CsPbCO3F (P-6m2) was studied in DFT-PBEsol, where its cell volume V equals 124.2 Å³ and its number of atoms in the cell equals 7. Within DFT-r2SCAN, BaPtZn (P6_3/mmc) is found to have a cell volume V (Z = 2) of 156.1 Å³.